At the PBEsol level, Ca$_{3}$In$_{3}$Si$_{2}$TaO$_{14}$ (P321, No. 150) shows a cell volume per atom of 13.5 Å^3/atom.